compound & symmetry & method & result \\
\hline
Na₂Be₂AsP & Imma & r2SCAN & cell volume V (24 atoms) 395.6 Å³; volume per atom 16.48 Å³ \\
Rb(H₂SeO₃)(HSeO₃) & P2₁2₁2₁ & optB86b-vdW & cell volume V (48 atoms) 649.9 Å³ \\